CeLu3Ru3 (space group R3m) / r²SCAN / hull distance 0.0 meV atom⁻¹ / E_coh per atom 5.62 eV/atom / electronic density of states at the Fermi level N(EF) 0.45 per eV per atom / unenhanced Sommerfeld coefficient γ 7.49 mJ/(mol K²) / density ρ 11.1 g/cm3
Ba4LuMn3O12 (space group R-3m, #166) / r2SCAN+U / hull distance 1 meV atom⁻¹ / electronic density of states at the Fermi level N(EF) 0.51 per eV per atom / unenhanced Sommerfeld coefficient γ 24.2 mJ/(mol K²) / density ρ 6.57 g/cm3
CaNi4Ge6 (space group I-42m) / r²SCAN / hull distance 95 meV atom⁻¹ / E_coh per atom 4.25 eV/atom / electronic density of states at the Fermi level N(EF) 0.43 per eV per atom / unenhanced Sommerfeld coefficient γ 11.2 mJ/(mol K²) / density ρ 6.86 g/cm3
Ca6PS4 (space group Cmcm, #63) / r²SCAN / hull distance 53 meV atom⁻¹ / E_coh per atom 4.56 eV/atom / electronic density of states at the Fermi level N(EF) 0.04 per eV per atom / unenhanced Sommerfeld coefficient γ 1.1 mJ/(mol K²) / density ρ 2.47 g/cm3
La2CoAu (space group R-3m, #166) / r²SCAN / hull distance 191 meV atom⁻¹ / E_coh per atom 4.30 eV/atom / electronic density of states at the Fermi level N(EF) 0.41 per eV per atom / unenhanced Sommerfeld coefficient γ 3.84 mJ/(mol K²) / density ρ 8.42 g/cm3 / DFT+SOC formation energy -0.289 eV/atom
CaLaPd5Ga2 (space group P4/mmm) / r²SCAN / hull distance 46 meV atom⁻¹ / E_coh per atom 4.38 eV/atom / electronic density of states at the Fermi level N(EF) 0.31 per eV per atom / unenhanced Sommerfeld coefficient γ 6.57 mJ/(mol K²) / density ρ 8.39 g/cm3
La2Co14B (space group P42/mnm, #136) / r²SCAN / hull distance 31 meV atom⁻¹ / E_coh per atom 4.77 eV/atom / electronic density of states at the Fermi level N(EF) 0.82 per eV per atom / unenhanced Sommerfeld coefficient γ 32.6 mJ/(mol K²) / density ρ 8.33 g/cm3
HfZrNb2Ge2 (space group I4mm) / r²SCAN / hull distance 5 meV atom⁻¹ / E_coh per atom 6.18 eV/atom / electronic density of states at the Fermi level N(EF) 0.45 per eV per atom / unenhanced Sommerfeld coefficient γ 6.36 mJ/(mol K²) / density ρ 9.02 g/cm3 / DFT+SOC formation energy -0.732 eV/atom
Cs2Ag2Cd (space group R-3m) / r2SCAN+rVV10 / hull distance 31 meV atom⁻¹ / E_coh per atom 1.85 eV/atom / electronic density of states at the Fermi level N(EF) 0.47 per eV per atom / unenhanced Sommerfeld coefficient γ 5.50 mJ/(mol K²) / density ρ 4.30 g/cm3
AcTi4S8 (space group R-3m, #166) / r²SCAN / hull distance 17 meV atom⁻¹ / E_coh per atom 5.29 eV/atom / electronic density of states at the Fermi level N(EF) 0.53 per eV per atom / unenhanced Sommerfeld coefficient γ 16.4 mJ/(mol K²) / density ρ 3.82 g/cm3 / DFT+SOC formation energy -1.762 eV/atom
ZnGa4Al4 (space group I4/mmm, #139) / r²SCAN / hull distance 96 meV atom⁻¹ / E_coh per atom 2.93 eV/atom / electronic density of states at the Fermi level N(EF) 0.37 per eV per atom / unenhanced Sommerfeld coefficient γ 7.83 mJ/(mol K²) / density ρ 5.07 g/cm3
LiBa3Mo2O9 (space group P-3m1, #164) / r2SCAN+U / hull distance 6 meV atom⁻¹ / electronic density of states at the Fermi level N(EF) 0.07 per eV per atom / unenhanced Sommerfeld coefficient γ 2.4 mJ/(mol K²) / density ρ 6.18 g/cm3
Nb4AlC3 (space group P63/mmc, #194) / r²SCAN / hull distance 12 meV atom⁻¹ / E_coh per atom 7.17 eV/atom / electronic density of states at the Fermi level N(EF) 0.28 per eV per atom / unenhanced Sommerfeld coefficient γ 5.28 mJ/(mol K²) / density ρ 6.95 g/cm3; vs experiment: density 6.98 g/cm³
CaAu2Ga4 (space group Pnma, #62) / r²SCAN / hull distance 12 meV atom⁻¹ / E_coh per atom 3.36 eV/atom / electronic density of states at the Fermi level N(EF) 0.30 per eV per atom / unenhanced Sommerfeld coefficient γ 4.90 mJ/(mol K²) / density ρ 9.03 g/cm3 / DFT+SOC formation energy -0.485 eV/atom
Nb2CrSi2 (space group P4/mbm) / r²SCAN / hull distance 21 meV atom⁻¹ / E_coh per atom 5.68 eV/atom / electronic density of states at the Fermi level N(EF) 0.43 per eV per atom / unenhanced Sommerfeld coefficient γ 5.10 mJ/(mol K²) / density ρ 6.47 g/cm3
YScAu2Ge2 (space group P3m1, #156) / r²SCAN / hull distance 3 meV atom⁻¹ / E_coh per atom 4.64 eV/atom / electronic density of states at the Fermi level N(EF) 0.14 per eV per atom / unenhanced Sommerfeld coefficient γ 1.98 mJ/(mol K²) / density ρ 9.42 g/cm3 / DFT+SOC formation energy -0.873 eV/atom
V4PtGa (space group Cmc21, #36) / r²SCAN / hull distance 99 meV atom⁻¹ / E_coh per atom 4.88 eV/atom / electronic density of states at the Fermi level N(EF) 0.65 per eV per atom / unenhanced Sommerfeld coefficient γ 9.24 mJ/(mol K²) / density ρ 9.45 g/cm3 / DFT+SOC formation energy -0.346 eV/atom
ThPd2Si2 (space group I4/mmm, #139) / r²SCAN / hull distance 0.0 meV atom⁻¹ / E_coh per atom 5.66 eV/atom / electronic density of states at the Fermi level N(EF) 0.42 per eV per atom / unenhanced Sommerfeld coefficient γ 5.00 mJ/(mol K²) / density ρ 9.32 g/cm3 / DFT+SOC formation energy -0.964 eV/atom
CuGa2Al (space group P21/m, #11) / r²SCAN / hull distance 127 meV atom⁻¹ / E_coh per atom 3.29 eV/atom / electronic density of states at the Fermi level N(EF) 0.27 per eV per atom / unenhanced Sommerfeld coefficient γ 2.56 mJ/(mol K²) / density ρ 6.10 g/cm3
BaSrMg2In2 (space group P-3m1, #164) / r²SCAN / hull distance 35 meV atom⁻¹ / E_coh per atom 2.41 eV/atom / electronic density of states at the Fermi level N(EF) 0.45 per eV per atom / unenhanced Sommerfeld coefficient γ 6.30 mJ/(mol K²) / density ρ 4.23 g/cm3
Ce4AsS3 (space group I4/mmm, #139) / r²SCAN / hull distance 0.0 meV atom⁻¹ / E_coh per atom 5.66 eV/atom / electronic density of states at the Fermi level N(EF) 0.68 per eV per atom / unenhanced Sommerfeld coefficient γ 12.80 mJ/(mol K²) / density ρ 5.96 g/cm3
W3Mo (space group Fm-3m, #225) / r²SCAN / hull distance 2 meV atom⁻¹ / E_coh per atom 7.39 eV/atom / electronic density of states at the Fermi level N(EF) 0.45 per eV per atom / unenhanced Sommerfeld coefficient γ 4.28 mJ/(mol K²) / density ρ 16.97 g/cm3 / DFT+SOC formation energy 0.007 eV/atom
Sr4Au3Bi (space group I4/mmm, #139) / r²SCAN / hull distance 80 meV atom⁻¹ / E_coh per atom 3.31 eV/atom / electronic density of states at the Fermi level N(EF) 0.53 per eV per atom / unenhanced Sommerfeld coefficient γ 10.08 mJ/(mol K²) / density ρ 8.04 g/cm3 / DFT+SOC formation energy -0.828 eV/atom
Sc14ZrIn (space group Amm2) / r²SCAN / hull distance 74 meV atom⁻¹ / E_coh per atom 4.05 eV/atom / electronic density of states at the Fermi level N(EF) 0.89 per eV per atom / unenhanced Sommerfeld coefficient γ 33.6 mJ/(mol K²) / density ρ 3.55 g/cm3